Computed values

With r2SCAN+rVV10, we obtain for Y5SiTe4 in #87 a bulk modulus of 66 GPa. With r2SCAN meta-GGA, we obtain for Ca3Ac2Si4 in P21/c a bulk modulus of 53 GPa. Calculations on η-TiNi3 in P63/mmc with DFT-LDA yield a bulk modulus of 237 GPa. Calculations on InAl3B2As6 in #156 with PET-OMat-S (machine-learned potential) yield a bulk modulus of 72 GPa. Calculations on La2PtCu3Al4 in P-4m2 with r2SCAN meta-GGA yield a bulk modulus of 94 GPa. With r2SCAN meta-GGA, we obtain for stannite Cu2HgGeTe4 in I-42m a bulk modulus of 51 GPa. With GGA-PBEsol, we obtain for Mg2Hg2SeTe3 in #156 a bulk modulus of 40 GPa. Calculations on Y10NiCd3 in P63/mmc with r2SCAN meta-GGA yield a bulk modulus of 53 GPa. With rVV10, we obtain for PbAtI in #8 a bulk modulus of 17 GPa. Calculations on Mg2Pd3AuZn10 in #8 with PET-MAD-S 1.6 (machine-learned potential) yield a bulk modulus of 87 GPa. Calculations on Au5Zn3 in #65 with r2SCAN meta-GGA yield a bulk modulus of 137 GPa. Calculations on Ni5ZnSe in #123 with r2SCAN meta-GGA yield a bulk modulus of 173 GPa.